Task: estimate the r²SCAN result for MgRu2Sb (Fm-3m).
Answer: cell volume (16 atoms) 244.3 Å³

Task: estimate the optB86b-vdW result for Re4Sb2Se11 (P1).
Answer: conventional cell volume 419.9 Å³ and number of atoms in the cell 17

Task: estimate the r²SCAN result for PbNd4Te3 (I4/mmm).
Answer: cell volume (Z = 2) 522.9 Å³

Q: What does HSE give for BGO (Bi4Ge3O12)?
A: The volume of the conventional unit cell (Z = 4) is 1193 Å³.